Calculated properties

compound  symmetry  method  result
Ca2SbTaO6  P4/mmm  r2SCAN meta-GGA  volume of the unit cell 138.9 Å³; number of formula units Z 1
SnGe7Si4  P3m1, trigonal  WC  volume of the unit cell 278.4 Å³; number of atoms in the cell 12
Sn2As2Te5  P-3m1  r2SCAN+rVV10  volume of the unit cell (9 atoms) 265.1 Å³
CdPbSnS3  Pmn2_1, orthorhombic  DFT (PBEsol)  volume of the unit cell (12 atoms) 277.5 Å³
VPtTe4  P2/m, monoclinic  vdW-DF2  volume of the unit cell 181.9 Å³; number of atoms in the cell 6; volume per atom 30.32 Å³
Hf3Pd4Si4  Immm, orthorhombic  r2SCAN meta-GGA  volume of the unit cell 348.9 Å³; number of formula units Z 2
CdGa2S4  P-42m  HSE06+D3  volume of the unit cell (Z = 1) 153.0 Å³; volume per atom 21.85 Å³
Sc3CuS3Se2  P-62m  DFT (PBE)  volume of the unit cell (Z = 1) 267.5 Å³; volume per atom 29.72 Å³
BaLaAuGa  F-43m, cubic  DFT (PBEsol)  volume of the unit cell (16 atoms) 449.1 Å³
pyrite-type OsTe2  -  DFT (PBE)  volume of the unit cell 270.7 Å³; number of formula units Z 4
AgBi2  P6/mmm, hexagonal  DFT (PBEsol)  volume of the unit cell (Z = 1) 81.21 Å³; volume per atom 27.07 Å³
PdAl2  Fm-3m, cubic  WC  volume of the unit cell (Z = 4) 205.9 Å³